Simulation summary

Task: estimate the r²SCAN result for an electron trapped by its own lattice distortion in tetragonal palladium(II) selenide (PdSe) [P4_2/mbc, #135] (remark: no self-trapped carrier was found).
Answer: polaron binding energy 0.00 eV

Q: What does r2SCAN+rVV10 give for a self-trapped electron in MgCdZn2Se4 [I-42m] (remark: no self-trapped carrier was found)?
A: The polaron binding energy is 0.00 eV.